First-principles data

Task: estimate the r²SCAN result for Ni7Si (Fm-3m).
Answer: root-mean-square displacement of Ni along one axis at 0 K 0.039 Å and root-mean-square displacement of Si along one axis at 0 K 0.049 Å

Q: What does r²SCAN give for SrLa2Au (P4mm)?
A: The unscreened plasma energy of the conduction electrons is 2.99 eV, the smallest eigenvalue of the unscreened plasma frequency tensor is 2.35 eV, the lowest plasmon excitation energy is 9.82 eV, the quasi-static Q_LSPR (−ε_1/ε_2) at 633 nm is 0.58, the total solar absorptance of an opaque surface is 38 % and the VLT (10 nm film) is 31 %.

Q: What does r2SCAN+rVV10 give for a (210)-oriented surface of simple cubic elemental antimony (Sb-terminated, with Sb beneath)?
A: The change in distance of the outermost Sb atoms from the slab midplane on relaxation is -0.11 Å.

Q: What does HSE give for dithallium oxide (R-3m)?
A: The computed band gap E_g is 1.2 eV.

Q: What does r2SCAN+U+rVV10 give for Ca3NiCl8 (R-3m)?
A: The E(VB) − E(VB−1) in the spin channel of the valence-band maximum is 0.03 eV.

Q: What does r2SCAN+rVV10 give for TiBi4 (P4/mcc)?
A: The V_zz(Ti) is -4.74 ×10²¹ V/m², the η of the EFG at Ti is 0.00, the abs(C_Q) for Ti is 28.3 MHz, the highest nuclear quadrupole resonance frequency of titanium is 6.06 MHz, the V_zz(Bi) is -72.0 ×10²¹ V/m² and the η of the EFG at Bi is 0.45.

Task: estimate the r2SCAN+rVV10 result for MoO(P2O7) (C2/m).
Answer: ⟨q_Bader⟩(Mo) 2.95 e, ⟨q_Bader⟩(P) 3.90 e and ⟨q_Bader⟩(O) -1.34 e

Q: What does EV93 give for In3B2As4Sb (R3m) (remark: doubtful)?
A: The D(E) averaged from about 0.2 eV below to about 0.2 eV above E_F is 0.039 states/eV per atom.

Task: estimate the r²SCAN result for CaLaMgZn (P4mm).
Answer: abs(C_Q) for La 23.3 MHz, highest nuclear quadrupole resonance frequency of lanthanum 5.00 MHz, V_zz(Mg) -0.32 ×10²¹ V/m², η of the EFG at Mg 0.00, abs(C_Q) for Mg 1.55 MHz and highest nuclear quadrupole resonance frequency of magnesium 0.466 MHz

Task: estimate the GGA-PBEsol result for Mn2FeGa (F-43m) (-3% biaxial strain in the (001) plane) (remark: doubtful).
Answer: D(E) averaged from about 0.2 eV below to about 0.2 eV above E_F 0.927 states/eV per atom, mean Fermi speed 1.388 10⁵ m/s, spin polarization P close to the Fermi level 85.09 %, maximum local spin moment 2.491 μ_B, E_strain 9.447 meV atom⁻¹ and average in-plane normal stress (+ tensile, − compressive) -4.503 GPa

Task: estimate the r²SCAN result for Mn2RhGe (F-43m).
Answer: real part ε_1 of the complex permittivity for 633 nm light 3.6 and imaginary dielectric function ε_2(633 nm) 15

Q: What does HSE06 with r2SCAN's spin-orbit shift give for a PbI2/BiTeI heterobilayer?
A: The computed band gap E_g of BiTeI is 1.17 eV and the computed band gap E_g of PbI2 is 2.54 eV.